Calculated properties

| Crystal | Symmetry | System | Functional | Remark | Result |
|---|---|---|---|---|---|
| ZrGdSb | I4/mmm, no. 139 | - | r2SCAN+rVV10 | - | ρλ product along the least favorable axis 39.3 ×10⁻¹⁶ Ω m²; current spin polarisation P 36 % |
| C15H12O7 | P-1 | - | r2SCAN+rVV10 | - | electron occupation of the 2p subshell per carbon atom 2.6; C 2p-band center vs. VBM (occupied states) -5.43 eV; electron occupation of the 1s subshell per hydrogen atom 0.7; H 1s-band center vs. VBM (occupied states) -5.89 eV; electron occupation of the 2p subshell per oxygen atom 4.5; O 2p-band center vs. VBM (occupied states) -4.32 eV |
| bilayer with CF on top of WS<sub>2</sub> | - | - | HSE06 with r2SCAN's spin-orbit shift | - | calculated E<sub>g</sub>(WS<sub>2</sub>) 2.04 eV; calculated E<sub>g</sub>(CF) 4.91 eV |
| Zr<sub>5</sub>NbC<sub>6</sub> | P-3m1, no. 164 | - | SG4 | - | formation energy per atom -0.88 eV atom⁻¹ |
| Ti<sub>2</sub>Fe<sub>2</sub>La<sub>3</sub>CaP<sub>2</sub>N<sub>6</sub> | P4mm, no. 99 | - | r2SCAN meta-GGA | - | largest atomic magnetic moment 2.54 Bohr magnetons; magnetization 0.03 T; magnitude of the spin polarization at the Fermi level 23 %; energy gain of the FM state over the most stable alternative spin configuration -243 meV per magnetic atom |
| AlZnTa<sub>4</sub>C<sub>2</sub> | P-6m2, no. 187 | - | r2SCAN meta-GGA | - | electron occupation of the 2p subshell per carbon atom 3.3; occupied C 2p band centre relative to E<sub>F</sub> -5.33 eV |
| GaNi<sub>2</sub>Dy<sub>6</sub> | Immm, no. 71 | - | r2SCAN meta-GGA | - | average atomic basin volume of dysprosium from Bader analysis 22.5 Å^3; average atomic basin volume of nickel from Bader analysis 23.8 Å^3; average atomic basin volume of gallium from Bader analysis 35.0 Å^3 |
| C30H48O | P1 | - | HSE06 hybrid DFT | - | calculated direct band gap 5.20 eV; calculated E<sub>g</sub>^SOC 5.06 eV |
| Ru<sub>4</sub>FeMnV<sub>2</sub> | I4/mmm, no. 139 | - | DFT (PBEsol) | - | calculated energy gap 0.00 eV |
| KIO<sub>2</sub>F<sub>2</sub> | Pca2<sub>1</sub>, no. 29 | - | r2SCAN meta-GGA | signs depend on the cell's orientation | second-order non-linear optical coefficient d33 -5.83 pm/V; second-order non-linear optical coefficient d32 -0.89 pm/V; second-order non-linear optical coefficient d31 -0.10 pm/V |
| Cu<sub>2</sub>SrO<sub>4</sub> | I4<sub>1</sub>/a, no. 88 | Y on the Sr site (Y<sub>Sr</sub>), μ<sub>i</sub> fixed by the host's decomposition phases | r2SCAN with HSE06 band edges | further charges may be stable | E<sub>form</sub> (E<sub>F</sub> at midgap) -0.59 eV |
| Ti<sub>2</sub>Co<sub>2</sub>La<sub>3</sub>SrO<sub>12</sub> | C222, no. 21 | - | r2SCAN+U | - | average atomic basin volume of strontium from Bader analysis 15.6 Å^3; average atomic basin volume of lanthanum from Bader analysis 17.6 Å^3; average atomic basin volume of cobalt from Bader analysis 7.8 Å^3; average atomic basin volume of titanium from Bader analysis 6.5 Å^3; average atomic basin volume of oxygen from Bader analysis 12.0 Å^3 |